Computed values

Formula; Symmetry; Functional; Remark; Order–disorder temperature T_OD from a cluster expansion (CE) of ML-potential energies [K]; Complete disordering temperature (MLIP-based cluster expansion) [K]
B2 TiOs; Pm-3m; PET-MAD, in a cluster expansion on structures that the potential relaxed and DFT didn't; or higher; 4000; 4000